Task: estimate the r2SCAN+rVV10 result for monolayer zirconium disulfide/tin(101).
Answer: energy per unit area to separate the interface into unrelaxed slabs 0.476 J/m2, interlayer distance 2.769 Å, contact work function 4.288 eV and E_vac(with sheet) − E_vac(without sheet) 1.001 eV

Task: estimate the r2SCAN+U result for Cl6 Cr1 Na1 Zn1 (space group P3̄1c, #163).
Answer: largest sphere-integrated spin magnetic moment 2.74 μB

Q: What does r2SCAN+U give for Co1 La2 O12 Sr2 W2 (space group R3̄m, #166)?
A: The conduction-band effective mass parallel to the ab plane is 1.3 m_e and the m_e* along c is 3.3 m_e.

Task: estimate the HSE result for Ge1 Ir1 O6 Tl1 (space group P3̄1c, #163).
Answer: calculated minimum direct band gap 0.26 eV

Task: estimate the r2SCAN+rVV10 result for Co2 Cs2 I17 La10 (space group C2/m, #12).
Answer: V_zz(Cs) -1.88 ×10²¹ V/m², EFG asymmetry (Cs) 0.11, Cs quadrupolar coupling constant C_Q (absolute value) 0.156 MHz, highest Cs NQR frequency 0.033 MHz, V_zz(Co) 19.4 ×10²¹ V/m² and EFG asymmetry (Co) 0.17

Task: estimate the r2SCAN+rVV10 result for Ca1 Se2 Sr1 (space group P6₃/mmc, #194).
Answer: convex hull distance ΔE_hull 62 meV atom⁻¹, cohesive energy of the solid 4.69 eV per atom and calculated density 4.23 g cm⁻³

Task: estimate the r2SCAN+rVV10 result for C₈H₁₆MnN₈O₆ (space group P2₁/c, #14).
Answer: Curie–Weiss temperature -0.49 K

Q: What does rVV10 give for Hf6FeSe2 (space group P-62m)?
A: The DOS near E_F (about ±0.4 eV) is 0.699 states/eV per atom.